{"formula": "Sb2SiO5", "sg": "Cmc21", "xc": "r²SCANh", "ε_inf": 4.04, "lowest optical phonon frequency ω_opt(Γ) [1/cm]": 49, "wavenumber of the highest vibrational mode at the Brillouin zone center with TO–LO splitting [1/cm]": 1074}